DFT results

r2SCAN meta-GGA run on LaAuAs (P63/mmc) finished: formation energy from the elements = -1.12 eV/atom